Simulation summary

When inverse perovskite InTi$_3$N is calculated with PBEsol+DMFT, the Sommerfeld coefficient γ is 14.670 mJ/(mol K²).

We ran PBEsol+DMFT on WTiN$_2$ (P$\bar{6}$m2, hexagonal) and found that its Sommerfeld coefficient γ is 3.852 mJ/(mol K²).

When Hf3Zr6Ti3Fe2Se4 (P31m) (at 6 GPa) is calculated with PBEsol+DMFT, the Sommerfeld coefficient γ is 37.96 mJ/(mol K²).

We ran PBEsol+DMFT on GaCu$_2$Rh (P4/mmm, tetragonal) (uniaxially strained by +2% along [110]) and found that its Sommerfeld coefficient γ is 2.264 mJ/(mol K²).

We ran PBEsol+DMFT on ScRuCoP2 (I-4m2) and found that its Sommerfeld coefficient γ is 6.100 mJ/(mol K²).

We ran PBEsol+DMFT on the RuSrPF (100) surface (P4/nmm, tetragonal) (14.0 Å thin film) and found that its Sommerfeld coefficient γ is 2.632 mJ/(mol K²).

We ran PBEsol+DMFT on Nb3CoAl3Si2 (P-62m) and found that its Sommerfeld coefficient γ is 9.351 mJ/(mol K²).

When RuBaN$_3$ (Pmc2$_1$, orthorhombic) is calculated with PBEsol+DMFT, the Sommerfeld coefficient γ is 4.205 mJ/(mol K²).